Compound, Space group, Method, Unit cell volume [Å³], Number of formula units Z
tetragonal Ag₂GaAsSe₄, "I4̄, tetragonal", AM05, 416.2, 2
Ba2ZrTiO6, P4/mmm, r2SCAN+D3(BJ)-ATM, 137.0, 1